Calculated properties

Calculations on Ba2CaMg2 [P2_1/m, monoclinic] with r2SCAN yield a plasma frequency ωp of 1.73 eV, an RMS Fermi velocity of 2.70 ×10⁵ m/s, a product of resistivity and mean free path of 48.6 ×10⁻¹⁶ Ω m², a lowest Drude plasma frequency of 1.43 eV, a ħω_p (max) of 1.94 eV and a resistivity scaling figure of merit ρλ for the best axis of 38.7 ×10⁻¹⁶ Ω m².
With r2SCAN, we obtain for YIrPtGe2 [P4/nmm, tetragonal] a plasma frequency ωp of 4.21 eV, an RMS Fermi velocity of 5.83 ×10⁵ m/s, a product of resistivity and mean free path of 16.8 ×10⁻¹⁶ Ω m², a lowest Drude plasma frequency of 2.64 eV, a ħω_p (max) of 4.80 eV and a resistivity scaling figure of merit ρλ for the best axis of 13.1 ×10⁻¹⁶ Ω m².
With r2SCAN, we obtain for GdSi2 [I4_1/amd, tetragonal] a plasma frequency ωp of 4.61 eV, an RMS Fermi velocity of 5.87 ×10⁵ m/s, a product of resistivity and mean free path of 14.4 ×10⁻¹⁶ Ω m², a lowest Drude plasma frequency of 4.32 eV, a ħω_p (max) of 5.14 eV and a resistivity scaling figure of merit ρλ for the best axis of 11.8 ×10⁻¹⁶ Ω m².
With r2SCAN, we obtain for Ni2AgIn2 [P4/mbm, tetragonal] a plasma frequency ωp of 5.04 eV, an RMS Fermi velocity of 6.07 ×10⁵ m/s, a product of resistivity and mean free path of 12.5 ×10⁻¹⁶ Ω m², a lowest Drude plasma frequency of 4.60 eV, a ħω_p (max) of 5.82 eV and a resistivity scaling figure of merit ρλ for the best axis of 8.45 ×10⁻¹⁶ Ω m².
With r2SCAN+rVV10, we obtain for La8PtP3Te4 [R-3m, rhombohedral] a plasma frequency ωp of 1.87 eV, an RMS Fermi velocity of 3.14 ×10⁵ m/s, a product of resistivity and mean free path of 49.7 ×10⁻¹⁶ Ω m², a lowest Drude plasma frequency of 1.83 eV, a ħω_p (max) of 1.95 eV and a resistivity scaling figure of merit ρλ for the best axis of 44.2 ×10⁻¹⁶ Ω m².
With r2SCAN, we obtain for Pd9Ge2Bi [P4/mmm, tetragonal] a plasma frequency ωp of 2.93 eV, an RMS Fermi velocity of 4.59 ×10⁵ m/s, a product of resistivity and mean free path of 27.5 ×10⁻¹⁶ Ω m², a lowest Drude plasma frequency of 2.46 eV, a ħω_p (max) of 3.14 eV and a resistivity scaling figure of merit ρλ for the best axis of 23.7 ×10⁻¹⁶ Ω m².
With r2SCAN, we obtain for Mg4RhPt [C2/m, monoclinic] a plasma frequency ωp of 4.85 eV, an RMS Fermi velocity of 7.57 ×10⁵ m/s, a product of resistivity and mean free path of 17.5 ×10⁻¹⁶ Ω m², a lowest Drude plasma frequency of 4.04 eV, a ħω_p (max) of 5.67 eV and a resistivity scaling figure of merit ρλ for the best axis of 14.4 ×10⁻¹⁶ Ω m².
With r2SCAN, we obtain for VFeRh2 [P4/mmm, tetragonal] a plasma frequency ωp of 5.17 eV, an RMS Fermi velocity of 4.35 ×10⁵ m/s, a product of resistivity and mean free path of 8.84 ×10⁻¹⁶ Ω m², a lowest Drude plasma frequency of 4.89 eV, a ħω_p (max) of 5.29 eV and a resistivity scaling figure of merit ρλ for the best axis of 8.40 ×10⁻¹⁶ Ω m².